According to Meep, on r2SCAN+rVV10 with the gap of HSE06, ZnInAsTe (R3m) has a polarization extinction ratio (PER) of the wire grid at 365 nm of 21.2 dB and a wire-grid polarizer transmittance at 365 nm of 70 %.

At the Meep, on r2SCAN level, MnNi5 (Cmmm) shows a polarization extinction ratio (PER) of the wire grid at 365 nm of 28.2 dB and a wire-grid polarizer transmittance at 365 nm of 69 %.